crystal; symmetry; theory; remark; result
Li3AuTl2; P3m1; r2SCAN; -; "volume of the unit cell 115.1 Å³; number of atoms in the cell 6"
Al3 In1 P3 Sb1; Pmm2, no. 25; r2SCAN; -; "volume of the unit cell 190.2 Å³; number of atoms in the cell 8; volume per atom 23.78 Å³"
Ca1 Mn1 O6 Sr1 Ti1; Pmmm, no. 47; PBEsol; -; volume of the unit cell (Z = 1) 110.2 Å³
Cd4 Mg1 Se5; I-4, no. 82; r2SCAN; -; "volume of the unit cell (20 atoms) 566.4 Å³; volume per atom 28.32 Å³"
F6 Mn1 Pb1; R-3, no. 148; PBEsol; -; volume of the unit cell (hexagonal axes, 24 atoms) 366.7 Å³
Ba2Bi2O5; P21/c; PBE; -; "volume of the unit cell (18 atoms) 356.2 Å³; volume per atom 19.79 Å³"
Mn6AlGe; P-6m2; HSE06; not the ground state; "volume of the unit cell 133.0 Å³; number of formula units Z 1"
Cu3 Pd1; I4/mmm, no. 139; r2SCAN; -; "volume of the unit cell (8 atoms) 99.13 Å³; volume per atom 12.39 Å³"